crystal; space group; system; theory; remark; result
Ba2In2O5; Pmm2; (100) surface, ending in In2O3 over Ba2O2, from the bulk band edges; DFT (r2SCAN); -; surface electron affinity 4.17 eV
KBaW3O10; C2/m; without spin polarization; r²SCAN+rVV10; -; "theoretical density 7.43 g cm⁻³; crystal binding energy relative to isolated atoms 6.31 eV per atom; Fermi-level density of states 0.064 per eV per atom"
Zr5WZn2; I4/mmm; -3% (110) biaxial strain; DFT (PBEsol); -; mean atomic volume 18.5 Å3/atom
Ba5GeBi2; Pnma; -; r²SCAN+rVV10; -; "electron effective mass mn* (density of states) 0.67 m₀; CB effective density of states at room temperature 1.4e+19 per cm³; CB1–CB2 separation 0.01 eV; effective mass (holes) 1.2 m₀; hole DOS mass mdh 2.2 m₀; effective valence band density of states (300 K) 8.3e+19 per cm³"
LaPd2Pt3; P6/mmm; -; DFT (r2SCAN); -; "⟨V_Bader⟩(La) 20.3 Å^3; ⟨V_Bader⟩(Pd) 16.1 Å^3; ⟨V_Bader⟩(Pt) 19.5 Å^3"
YMg5Pt2; Immm; -; DFT (r2SCAN); -; "unscreened plasma frequency 5.04 eV; √⟨v_F²⟩ 6.60 ×10⁵ m/s; ρ0λ product 13.8 ×10⁻¹⁶ Ω m²; minimum plasma frequency 4.68 eV; maximum plasma frequency 5.38 eV; ρλ product along the best axis 11.4 ×10⁻¹⁶ Ω m²"
Ba2MnTiO6; R-3m; -; r²SCAN+U and HSE06; -; highest polar LO phonon frequency 723 1/cm
Zn2NiSeO6; C2/c; -; r²SCAN+U; -; "phonon contribution to the Helmholtz free energy (T = 50 K) 71 meV atom⁻¹; phonon contribution to the Helmholtz free energy (T = 100 K) 70 meV atom⁻¹; phonon contribution to the Helmholtz free energy (T = 200 K) 62 meV atom⁻¹; phonon contribution to the Helmholtz free energy (T = 298 K) 47 meV atom⁻¹; phonon contribution to the Helmholtz free energy (T = 600 K) -34 meV atom⁻¹; phonon contribution to the Helmholtz free energy (T = 1000 K) -196 meV atom⁻¹"
Nb2VMo3; P4/mmm; -; DFT (r2SCAN); -; "rigidity modulus 67.0 GPa; E 183 GPa; negative ratio of transverse to axial strain 0.37; theoretical density 9.13 g cm⁻³; inverse volume compressibility 228 GPa; A^U 1.3"
YScInAl; P4mm; -; DFT (r2SCAN); -; "bandwidth of hyperbolic dispersion 0.00 eV; avg. Im ε_inter for λ from 800 to 2500 nm 29"
HfTiN2; R-3m; (10-14) surface; the study of adsorption in HSE06 (starting from r²SCAN's structures); -; Ead of O using HSE06 -0.969 eV
LaCuSeS; P21/c; -; DFT (r2SCAN); -; "magnitude of the Cu quadrupole coupling constant 10.1 MHz; position of the highest-frequency peak in the copper NQR spectrum 5.14 MHz; electric field gradient (EFG) Vzz at selenium nuclei 17.0 ×10²¹ V/m²; (Vxx − Vyy)/Vzz at the Se site 0.45; electric field gradient (EFG) Vzz at sulfur nuclei 4.23 ×10²¹ V/m²; (Vxx − Vyy)/Vzz at the S site 0.59"
HgI2Br; P1; -; r²SCAN+D3(BJ); -; E_form -0.57 eV per atom
Pd5TlAs; P4/mmm; (111) surface plane; DFT (r2SCAN); -; work function 4.65 eV
cuprite cuprous oxide; -; substitutional chlorine on the oxygen site (Cl_O); hybrid DFT (HSE06); -; "metastable (+1/0) thermodynamic transition level above the valence band edge 1.39 eV; metastable (+1/0) thermodynamic transition level below the conduction band edge 0.64 eV"
cubic AlP(110)/tetragonal Ga2AsP(112) [zincblende (110)] interface, fit 2; -; -; hybrid DFT (HSE06); not checked against measurements; "barrier height for holes going from AlP to Ga2AsP -0.92 eV; barrier height for electrons going from Ga2AsP to AlP -0.42 eV"